First-principles data

When HoCo3B2 in P6/mmm (+3% uniaxial strain along [11-20]) is calculated with SevenNet-l3i5 (machine-learned potential), the energy relative to the unstrained cell is 5.974 meV/atom and the uniaxial stress, positive in tension is 5.771 GPa.
We ran time-dependent r2SCAN on Al3 B1 C1 in No. 156 and found that its main peak of electron energy loss by TDDFT is 18.2 eV.
We ran r²SCAN on Cd1 Cl4 Na2 in No. 55 and found that its elastic constant (C44) is 15.6 GPa, its elastic constant (C55) is 9.5 GPa and its elastic constant (C66) is 12.4 GPa.
We ran r²SCAN on F7 La1 Sn1 in No. 4 and found that its powder d is 0.16 pm/V, its largest d with pump and harmonic polarised alike is 0.34 pm/V and its Miller ratio is 0.100 pm/V.